DFT results

Pd₅Sn intermetallic (space group R32, no. 155) was studied in SCAN+rVV10, where its conventional cell volume (hexagonal axes) equals 276.8 Å³ and its number of atoms in the cell equals 18.
Within MS-PBEl, PbCdSn2Se2S2 (space group C2/m) is found to have a conventional cell volume (Z = 2) of 413.2 Å³.